DFT results

Task: estimate the r2SCAN+rVV10 shifted to the HSE06 gap result for BaF3O2 (P-1).
Answer: refractive index at 589 nm (at 34° from a) 1.50, refractive index at 589 nm (at 25° from c) 1.75 and refractive index at 589 nm (at 8° from b) 2.26

Task: estimate the r2SCAN shifted to the HSE06 gap result for AgF6Pd (Cc).
Answer: refractive index at 589 nm (at 12° from a) 2.24, refractive index at 589 nm (along b) 2.27 and refractive index at 589 nm (at 14° from c) 2.36

Q: What does r2SCAN+rVV10 shifted to the HSE06 gap give for KLiNpSe3 (P2_1/m)?
A: The refractive index at 589 nm (at 30° from a) is 2.24, the refractive index at 589 nm (at 45° from c) is 2.55 and the refractive index at 589 nm (along b) is 2.57.

Q: What does r2SCAN+rVV10 shifted to the HSE06 gap give for Ca6I3N2P (C2/m)?
A: The refractive index at 589 nm (along b) is 2.43, the refractive index at 589 nm (along a) is 2.43 and the refractive index at 589 nm (perpendicular to the ab plane) is 2.46.

Q: What does r2SCAN+rVV10 shifted to the HSE06 gap give for K4NiP2S8 (P-1)?
A: The refractive index at 589 nm (at 46° from a) is 1.98, the refractive index at 589 nm (at 49° from c) is 2.00 and the refractive index at 589 nm (at 41° from c) is 2.17.

Q: What does r2SCAN+U shifted to the HSE06 gap give for MgV3O7 (Pnma)?
A: The refractive index at 589 nm (along a) is 2.15, the refractive index at 589 nm (along b) is 1.99 and the refractive index at 589 nm (along c) is 1.93.

Q: What does r2SCAN shifted to the HSE06 gap give for BO5SiY (P3_1)?
A: The refractive index at 589 nm (across c) is 1.75 and the refractive index at 589 nm (along c) is 1.77.

Task: estimate the r2SCAN shifted to the HSE06 gap result for Nb10O19SiSr (P6_3).
Answer: refractive index at 589 nm (across c) 3.25 and refractive index at 589 nm (along c) 2.88

Task: estimate the r2SCAN shifted to the HSE06 gap result for ordered Cd0.5Zn0.5O (Pna2_1).
Answer: refractive index at 589 nm (along a) 2.23, refractive index at 589 nm (along b) 2.24 and refractive index at 589 nm (along c) 2.32

Q: What does r2SCAN+rVV10 shifted to the HSE06 gap give for C4H5N3O5 (Cmc2_1)?
A: The refractive index at 589 nm (along a) is 1.45, the refractive index at 589 nm (along b) is 2.04 and the refractive index at 589 nm (along c) is 1.78.

Task: estimate the r2SCAN+U shifted to the HSE06 gap result for Cl2Fe2MgMo2O8 (C2/m).
Answer: refractive index at 589 nm (at 21° from c) 1.96, refractive index at 589 nm (along b) 2.03 and refractive index at 589 nm (at 22° from a) 2.06

Task: estimate the r2SCAN+rVV10 shifted to the HSE06 gap result for GaGeRbSe3 (Cmcm).
Answer: refractive index at 589 nm (along a) 3.15, refractive index at 589 nm (along b) 2.78 and refractive index at 589 nm (along c) 2.84